Simulation summary

We ran HSE06 on Gd2GeBr2 (space group P-3m1) and found that its calculated layer band gap is 0.58 eV. When GdO₂H₂I (space group P2₁/m) is calculated with HSE06, the calculated layer band gap is 3.66 eV. When PbF₄ (space group I4/mmm) is calculated with HSE06, the calculated layer band gap is 4.57 eV. When C₈H₅KO₄ (space group Pca2₁) is calculated with HSE06, the calculated layer band gap is 4.82 eV. We ran r2SCAN+rVV10 on Au₂MgHF₁₁ (space group P2₁/c) and found that its calculated layer band gap is 2.60 eV and its calculated layer band gap with spin-orbit coupling is 2.49 eV. We ran HSE06 on Zn₂P₂S₆ (space group C2/m) and found that its calculated layer band gap is 3.39 eV. We ran HSE06 on P₂O₃ (space group P2₁) (layer: kind 1 of 2) and found that its calculated layer band gap is 5.37 eV. When C₁₆H₁₄K₂N₆O₅ (space group C2) is calculated with HSE06, the calculated layer band gap is 4.30 eV. We ran r2SCAN+rVV10 on C₂₂H₂₄O₁₆Pr₂ (space group P1̄) (remark: 4f levels left out) and found that its calculated layer band gap is 3.88 eV and its calculated layer least direct gap is 3.90 eV. We ran HSE06 on CdS₂O₃·2H₂O (space group P2₁/c) and found that its calculated layer band gap is 4.88 eV. We ran r2SCAN+rVV10 on SiP (space group R3m) and found that its calculated layer band gap is 1.67 eV and its calculated layer least direct gap is 2.50 eV. When BiSe₂ (space group C2/m) is calculated with r2SCAN+rVV10, the calculated layer band gap is 1.46 eV, the calculated layer least direct gap is 1.64 eV and the calculated layer band gap with spin-orbit coupling is 1.05 eV. We ran HSE06 on InGaTeSe (space group P3m1) and found that its calculated layer band gap is 1.13 eV. We ran r2SCAN+rVV10 on ScPS4 (space group P-1) and found that its calculated layer band gap is 2.25 eV and its calculated layer least direct gap is 2.36 eV. We ran r2SCAN+rVV10 on VS₂ (space group R3̄m) and found that its calculated layer band gap is 0.10 eV and its calculated layer least direct gap within one spin is 0.42 eV. We ran HSE06 on C₂H₃BF₄LiN (space group P2₁/c) and found that its calculated layer band gap is 8.67 eV. We ran HSE06 on GeTaF7 (space group P21/m) and found that its calculated layer band gap is 6.03 eV.